Calculated properties

1. perovskite NaUO3: r²SCAN+U magnetic moment per atom 0.00 μB/atom
2. trigonal Na3VCl6 (#163): DFT-PBE atomic volume 25.5 A^3/atom
3. NdRe6Si2 (I4/mmm): PBEsol, quasi-harmonic to first order direction-averaged linear CTE at 300 K from PBEsol 5.0 ×10⁻⁶ K⁻¹, mean linear CTE (300–1000 K, PBEsol) 5.3 ×10⁻⁶ K⁻¹, thermodynamic Gruneisen parameter γ_th from PBEsol at T = 300 K 1.43
4. tetragonal LuOCl (#129): r²SCAN+D4 ε(0) 17.6
5. rhombohedral NaNCO (#160), under biaxial strain of +1% in the (11-20) plane: AM05 energy difference ΔE with respect to the unstrained lattice 0.305 meV atom⁻¹, average in-plane stress (tensile positive) 0.588 GPa
6. tetragonal Na3ScAg2 (#123): DFT-PBE magnetic moment per atom 0.00 μB/atom
7. monoclinic Pr2FeIrO6 (#14): DFT-r2SCAN ΔE_f -2.45 eV atom⁻¹
8. HfN (P63/mmc): isotropic Eliashberg theory in PBEsol isotropic Eliashberg T_c 0.2 K; vs experiment: HfN (cubic, Fm-3m): superconducting temperature = 6.6 K (powder)
9. LiAu3Sn4 (P63mc): DFT-r2SCAN ΔE_f -0.25 eV atom⁻¹
10. zircon (ZrSiO4): DFT-r2SCAN frequency of the strongest IR mode between 770 and 1250 cm⁻¹ 868 cm^-1, fraction of the full-spectrum IR intensity in the strongest line between 770 and 1250 cm⁻¹ 40 %, maximum IR mode intensity (770–1250 cm⁻¹) 2536 km/mol per formula unit, total IR intensity per unit volume between 770 and 1250 cm⁻¹ 54.74 km/mol per Å³
11. hexagonal CsScTe2 (#194): r²SCAN+rVV10 ΔE_f -1.49 eV atom⁻¹
12. tetragonal Tl3HgBr5 (#123): DFT-HSE06 calculated smallest valence-to-conduction band separation at the same k-point 2.80 eV
13. CaTiN2 (Pmmn): r²SCAN+rVV10 B_0 134 GPa
14. monoclinic TiZrO4 (#4): DFT-PBE ρ 5.145 g/cm^3, ⟨d_NN⟩ 1.993 angstrom, length of lattice vector a 5.022 angstrom, b 5.083 angstrom, c lattice constant 5.207 angstrom, lattice angle β of the conventional cell 99.45 deg; vs experiment: TiZrO4 (orthorhombic, Pbcn): density = 5.15 g/cm³ (theoretical density from unit cell)
15. tetragonal LaMn2Ge2C (#123): MACE-MPA-0 (machine-learned potential) c44 54.81 GPa
16. cubic Pd2FeSn (#225): DFT-r2SCAN ρ 10.17 g/cm^3, signed distance to the hull of all other phases (positive above) 129 meV atom⁻¹, cohesive energy E_c 4.30 eV atom⁻¹, density of states at the Fermi level 0.55 per eV per atom
17. orthorhombic Ir4Cd2B3 (#25): r²SCAN+rVV10 ρ 14.54 g/cm^3, cohesive energy E_c 5.99 eV atom⁻¹, density of states at the Fermi level 0.234 per eV per atom
18. cubic HfS2 (#227): DFT-PBE atomic volume 23.3 A^3/atom
19. CuFe2O2F4 (P42/mnm): DFT-r2SCAN ρ 4.80 g/cm^3, signed distance to the hull of all other phases (positive above) 46 meV atom⁻¹, cohesive energy E_c 4.48 eV atom⁻¹
20. cubic ZnS, uniaxial [001] strain of -1.6%: DFT-PBE electron effective mass 0.17 m0; vs experiment: unstrained ZnS (zincblende, F-43m): electron mass = 0.34 m_e (average mass at zone centre)
21. trigonal AlS (#164): r²SCAN+rVV10 magnetic moment per atom 0.00 μB/atom
22. monoclinic HgAl2Te4 (#12): DFT-r2SCAN ρ 5.36 g/cm^3, signed distance to the hull of all other phases (positive above) 46 meV atom⁻¹, cohesive energy E_c 2.83 eV atom⁻¹; vs experiment: HgAl2Te4 (phase not stated): density = 5.81 g/cm³ (defect chalcopyrite structure uncertain)
23. tetragonal TaCu (#129): DFT (LDA) (remark: doubtful: it includes the strain energy of another functional's geometry) relative energy E_rel vs. the CuPt-type polymorph -138.4 meV atom⁻¹
24. trigonal NiSn2 (#164): DFT-PBE lowest optical-branch frequency at the BZ center (negative for an imaginary mode) 76.93 cm^-1